First-principles data

| Crystal | Symmetry | Case | Functional | Calculated bandgap [eV] |
|---|---|---|---|---|
| monoclinic Cs2HfCl4Br2 | C2/m | - | LDA | 3.59 |
| trigonal ordered YAs0.5Sb0.5 | P3m1 | at 1.5 GPa | N12-SX | 0.00 |